Crystal, Space group, Method, Remark, Result
alpha-bismuth iron oxide, -, PBEsol0, -, unit cell volume (hexagonal axes) 363.4 Å³; number of formula units Z 6
BaAl2HfO6, #44, DFT (LDA), -, unit cell volume (20 atoms) 211.0 Å³; volume per atom 10.55 Å³
K3Ta2As4O12Cl, #147, DFT (r2SCAN), -, unit cell volume (22 atoms) 386.1 Å³
SrCd2PbTeSe3, Pm, DFT (r2SCAN), -, unit cell volume 255.9 Å³; number of formula units Z 1
RuNi3Sn4, R3, DFT-PBE, -, "unit cell volume (hexagonal axes, 24 atoms) 400.6 Å³"
Ti4Au3Zn2, #12, DFT (r2SCAN), -, unit cell volume 291.8 Å³; number of atoms in the cell 18; volume per atom 16.21 Å³
Mg3AsN, #63, DFT (r2SCAN), -, unit cell volume (20 atoms) 309.0 Å³
CuAu-ordered GaInSb2, -, MS2, -, unit cell volume 125.2 Å³; number of formula units Z 1
Ge3Si3C2, #25, CHGNet 0.3.0 (machine-learned potential), doubtful: it relaxed to a cell whose proportions differ from the given one's by over 8%, unit cell volume 125.9 Å³; number of formula units Z 1
HgCd2F6, P-3m1, hybrid DFT (HSE06), -, unit cell volume (Z = 1) 122.6 Å³
LaGdTl6, P4/mmm, DFT (r2SCAN), -, unit cell volume (8 atoms) 222.0 Å³; volume per atom 27.75 Å³
ordered Ba0.5Ca0.5AgSn, #44, DFT (r2SCAN), -, unit cell volume 331.1 Å³; number of atoms in the cell 12
Ni4GeSi, P-6m2, DFT-PBEsol, -, unit cell volume (6 atoms) 66.20 Å³
Tl3Pr2NdTe6, #12, r²SCAN+rVV10, -, unit cell volume 868.6 Å³; number of atoms in the cell 24
ordered Sr0.5Ca1.5Si0.5Ge0.5, #6, hybrid DFT (HSE06), -, unit cell volume 352.6 Å³; number of atoms in the cell 12; volume per atom 29.38 Å³
Rb2NaFe3O6, #24, DFT (r2SCAN), -, unit cell volume 762.2 Å³; number of formula units Z 4
BaTaO3, #221, SevenNet-0 (machine-learned potential), -, unit cell volume 70.89 Å³; number of formula units Z 1
Ba4Hf2C2O7, #129, DFT (r2SCAN), -, unit cell volume (30 atoms) 533.7 Å³
K2GeSe2S, P-1, r²SCAN+rVV10, -, unit cell volume 357.7 Å³; number of atoms in the cell 12; volume per atom 29.81 Å³
CdN2, #191, DFT (r2SCAN), -, unit cell volume 53.22 Å³; number of atoms in the cell 3
elemental lithium, #225, WC, -, unit cell volume 82.55 Å³; number of atoms in the cell 4
Cs2SiCl3I3, #160, PET-OMat-S (machine-learned potential), -, unit cell volume (hexagonal axes) 1108 Å³; number of atoms in the cell 27
PtCuS2, Pmna, r²SCAN+SOC, -, unit cell volume 146.1 Å³; number of atoms in the cell 8
rutile (titanium(IV) oxide), -, PET-MAD-S 1.6 (machine-learned potential), -, unit cell volume (Z = 2) 62.39 Å³